Computed values

According to r2SCAN+rVV10, MgBi (P212121) has an effective electron mass in the a direction of 0.061 mₑ, a b-axis electron effective mass of 0.11 mₑ and an electron effective mass along c of 0.13 mₑ.
According to r2SCAN+D3(BJ), SbSc3Se6 (P21/m) has a computed min. direct gap of 1.216 eV.